Calculated properties

Task: estimate the r2SCAN+rVV10 with HSE06 band edges result for the 1L MoSSe (Se side down)/iron(110) interface (remark: this method failed a lab check: a barrier's change between two contacts, against spectra).
Answer: electron barrier 0.898 eV and hole barrier 1.05 eV

Q: What does r2SCAN+rVV10 with HSE06 band edges give for C2/m Pt3Si(10-1) on P-3m1 Sm2O2S(01-11) (remark: this method failed a lab check: a barrier's change between two metals on one substrate; 4f levels left out)?
A: The electron barrier is 2.00 eV and the hole barrier is 1.93 eV.

Q: What does r2SCAN+rVV10 with HSE06 band edges give for monoclinic tantalum diantimonide (001)/orthorhombic Ag2BaSnS4(010) (remark: this method failed a lab check: a barrier's change between two metals on one substrate)?
A: The electron barrier is 0.909 eV and the hole barrier is 0.412 eV.

Task: estimate the r2SCAN with hybrid band edges result for the a-TiO1.45N0.36/gallium arsenide heterojunction (remark: a learned potential made the glass; this method failed its lab check).
Answer: electron barrier 0.37 eV and hole barrier 1.835 eV

Task: estimate the r2SCAN+rVV10 with HSE06 band edges result for the 1L indium monoselenide/magnesium(10-10) interface (remark: this method failed a lab check: a barrier's change between two contacts, against spectra).
Answer: electron barrier 0.0392 eV and hole barrier 2.37 eV

Task: estimate the r2SCAN+rVV10 with HSE06 band edges result for the 1L h-BN/antimony(01-12) interface.
Answer: electron barrier 2.988 eV and hole barrier 2.633 eV

Task: estimate the r2SCAN+rVV10 with HSE06 band edges result for monolayer MoTe2 on Cd(10-10) (remark: this method failed a lab check: a barrier's change between two contacts, against spectra).
Answer: electron barrier 0.471 eV and hole barrier 0.905 eV

Task: estimate the r2SCAN+rVV10 with HSE06 band edges result for tantalum nitride (10-11) [P-62m]/monoclinic zirconium triselenide (001) (remark: this method failed a lab check: a barrier's change between two metals on one substrate).
Answer: electron barrier 0.16 eV and hole barrier 0.78 eV

Task: estimate the r2SCAN with HSE06 band edges result for a rhenium contact to Cd2SeTe(001) (remark: this method failed a lab check: a barrier's change between two contacts on one III–V crystal; this method failed a lab check: a barrier's change between two nitrides or other such compounds on Si or Ge).
Answer: electron barrier 0.30 eV and hole barrier 0.80 eV

Q: What does r2SCAN with HSE06 band edges give for a tungsten contact to AlGaSb2(110) (remark: this method failed a lab check: a barrier's change between two contacts on one III–V crystal; this method failed a lab check: a barrier's change between two nitrides or other such compounds on Si or Ge)?
A: The electron barrier is 0.26 eV and the hole barrier is 0.59 eV.

Q: What does r2SCAN+rVV10 with HSE06 band edges give for cubic iron(110)/rhombohedral Ba3As2O8(01-12) (remark: this method failed a lab check: a barrier's change between two metals on one substrate)?
A: The electron barrier is 1.97 eV and the hole barrier is 4.30 eV.

Q: What does r2SCAN with HSE06 band edges give for a ScRu contact to InAlAs2(001) (remark: this method failed its lab check)?
A: The electron barrier is 0.38 eV and the hole barrier is 0.98 eV.

Task: estimate the r2SCAN+rVV10 with HSE06 band edges result for the 1L gallium telluride/molybdenum disilicide (110) interface (remark: this method failed a lab check: a barrier's change between two contacts, against spectra).
Answer: electron barrier 0.438 eV and hole barrier 1.685 eV

Q: What does r2SCAN+rVV10 with HSE06 band edges give for tetragonal Ti5Si4(101)/rhombohedral aluminum fluoride (01-12) (remark: this method failed a lab check: a barrier's change between two metals on one substrate)?
A: The electron barrier is 2.88 eV and the hole barrier is 7.87 eV.

Q: What does r2SCAN with hybrid band edges give for the a-Si0.9Ba0.1O1.9/4H-SiC heterojunction (remark: a learned potential made the glass; this method failed a lab check: barrier for electrons)?
A: The electron barrier is 2.756 eV.

Task: estimate the r2SCAN+rVV10 with HSE06 band edges result for cubic vanadium nitride (100)/monoclinic zirconia(110) (remark: this method failed a lab check: a barrier's change between two metals on one substrate).
Answer: electron barrier 1.51 eV and hole barrier 3.69 eV